Computed values

Within PET-MAD-S 1.6 (machine-learned potential), hexagonal Ta4C3Si (P63/mmc) is found to have a volume of the conventional unit cell of 197.0 Å³, a number of formula units Z of 2 and a volume per atom of 12.31 Å³. tetragonal Nb2Ni3RhAl6 (I4mm) was studied in PBEsol, where its conventional cell volume equals 324.5 Å³ and its number of atoms in the cell equals 24. Within PBEsol, chalcopyrite ZnGeP2 (I-42d) is found to have a conventional cell volume of 315.0 Å³ and a number of formula units Z of 4. monoclinic CsFeTe2 (C2/c) was studied in PBE, where its unit cell volume equals 634.9 Å³ and its number of formula units Z equals 4. rhombohedral Ta6V6PdPt3 (R3) was studied in r2SCAN, where its cell volume (hexagonal axes) equals 746.7 Å³ and its number of atoms in the cell equals 48. La2Zn2CdGa2 (C2/m) was studied in HSE12, where its conventional cell volume (Z = 2) equals 319.9 Å³ and its volume per atom equals 22.85 Å³. Within r2SCAN, Pb2LaBiO6 (C2/m) is found to have a unit cell volume of 329.9 Å³, a number of atoms in the cell of 20 and a volume per atom of 16.49 Å³. Within MACE-MPA-0 (machine-learned potential), tetragonal Y3IrZn2 (P4/mmm) is found to have a unit cell volume (Z = 1) of 131.4 Å³. Within GFN1-xTB (tight binding), triclinic W12TaMo (P-1) is found to have a unit cell volume of 235.5 Å³, a number of formula units Z of 1 and a volume per atom of 16.82 Å³. Within HSE06, orthorhombic SrMg5Pd2 (Immm) is found to have a cell volume of 371.4 Å³, a number of formula units Z of 2 and a volume per atom of 23.21 Å³. Within LDA, tetragonal ZrOTe (P4/nmm) is found to have a cell volume (Z = 2) of 111.9 Å³. Ga (Cmce) was studied in PET-MAD-S 1.6 (machine-learned potential), where its volume of the unit cell equals 153.4 Å³, its number of atoms in the cell equals 8 and its volume per atom equals 19.18 Å³. hexagonal KLiS (P63/mmc) was studied in r2SCAN, where its unit cell volume (Z = 2) equals 136.4 Å³. hcp Fe (P63/mmc) was studied in LDA, where its unit cell volume equals 19.20 Å³ and its number of atoms in the cell equals 2. LaIr2B2N (I4/mmm) was studied in PET-OMAD-S (machine-learned potential), where its cell volume V equals 151.8 Å³ and its number of atoms in the cell equals 12. Within r2SCAN, tetragonal WTeMo2O12 (P4) is found to have a unit cell volume (16 atoms) of 210.6 Å³. tetragonal CsPt5GaSb2 (P4/mmm) was studied in r²SCAN+rVV10, where its cell volume equals 197.3 Å³ and its number of atoms in the cell equals 9. orthorhombic Cs2CuTaSe4 (Fddd) was studied in r2SCAN, where its cell volume equals 2208 Å³ and its number of formula units Z equals 8. delta-Al3Ni2 was studied in AM05, where its unit cell volume equals 67.66 Å³, its number of atoms in the cell equals 5 and its volume per atom equals 13.53 Å³. Within PBEsol, orthorhombic ordered Sn0.75Ge0.25O2 (Immm) is found to have a cell volume (24 atoms) of 275.7 Å³. Within PBEsol, monoclinic KFeAgF6 (C2) is found to have a unit cell volume (18 atoms) of 302.5 Å³ and a volume per atom of 16.80 Å³. Within r2SCAN, tetragonal PdBeAs (P4/nmm) is found to have a unit cell volume (6 atoms) of 84.72 Å³. Cd3Zn2Se2Te3 (R3m) was studied in HISS, where its unit cell volume (hexagonal axes) equals 889.9 Å³ and its number of formula units Z equals 3. Within CHGNet 0.3.0+D3(BJ) (machine-learned potential), 19H-SiC (P3m1) is found to have a volume of the conventional unit cell (Z = 19) of 389.9 Å³. CrB-type YCo was studied in PBEsol, where its cell volume V equals 153.9 Å³, its number of formula units Z equals 4 and its volume per atom equals 19.24 Å³. Within PBEsol, trigonal TlGeBiI6 (P312) is found to have a cell volume of 378.7 Å³, a number of atoms in the cell of 9 and a volume per atom of 42.08 Å³. trigonal Ti3SeTe5 (P3m1) was studied in rev-vdW-DF2, where its unit cell volume (Z = 1) equals 231.1 Å³. Within PET-OMat-S (machine-learned potential), tetragonal HfTi2InC (P4/mmm) is found to have a cell volume (Z = 1) of 81.87 Å³. trigonal BaEuIrZn6 (P3m1) was studied in HSE06, where its volume of the unit cell equals 191.6 Å³ and its number of atoms in the cell equals 9. CuGa3As2Te2 (P-4m2) was studied in r²SCAN+rVV10, where its unit-cell volume (Z = 1) equals 197.0 Å³. triclinic WMoAl6 (P-1) was studied in PBE, where its volume of the conventional unit cell equals 122.1 Å³ and its number of formula units Z equals 1. Within PET-OMAD-S (machine-learned potential), monoclinic MgCdS2 (Cm) is found to have a unit cell volume of 189.1 Å³, a number of formula units Z of 2 and a volume per atom of 23.64 Å³.